Simulation summary

According to HSE06 + SOC, p-type carriers in Hf$_{2}$TeS$_{6}$ (C2/m, no. 12) has a thermoelectric power (TEP) at 300 K with doping of 1e+18 per cubic centimetre of 608 μV/K, a thermoelectric power (TEP) at 300 K with doping of 1e+19 per cubic centimetre of 411 μV/K, a thermoelectric power (TEP) at 300 K with doping of 1e+20 per cubic centimetre of 222 μV/K and a thermoelectric power (TEP) at 300 K with doping of 1e+21 per cubic centimetre of 61 μV/K.
At the r2SCAN + SOC level, p-type carriers in Sn(AsO$_{4}$)F (Pnma, no. 62) shows a thermoelectric power (TEP) at 300 K with doping of 1e+18 per cubic centimetre of 695 μV/K, a thermoelectric power (TEP) at 300 K with doping of 1e+19 per cubic centimetre of 497 μV/K, a thermoelectric power (TEP) at 300 K with doping of 1e+20 per cubic centimetre of 305 μV/K and a thermoelectric power (TEP) at 300 K with doping of 1e+21 per cubic centimetre of 139 μV/K.
According to HSE06 + SOC, conduction electrons in Ba$_{2}$P$_{7}$Br (P2$_{1}$/m, no. 11) has a thermoelectric power (TEP) at 300 K with doping of 1e+18 per cubic centimetre of -514 μV/K, a thermoelectric power (TEP) at 300 K with doping of 1e+19 per cubic centimetre of -318 μV/K, a thermoelectric power (TEP) at 300 K with doping of 1e+20 per cubic centimetre of -145 μV/K and a thermoelectric power (TEP) at 300 K with doping of 1e+21 per cubic centimetre of -53 μV/K.
At the HSE06 + SOC level, conduction electrons in Ca$_{2}$ZrSi$_{4}$O$_{12}$ (P2$_{1}$/m, no. 11) shows a thermoelectric power (TEP) at 300 K with doping of 1e+18 per cubic centimetre of -429 μV/K, a thermoelectric power (TEP) at 300 K with doping of 1e+19 per cubic centimetre of -238 μV/K, a thermoelectric power (TEP) at 300 K with doping of 1e+20 per cubic centimetre of -95 μV/K and a thermoelectric power (TEP) at 300 K with doping of 1e+21 per cubic centimetre of -41 μV/K.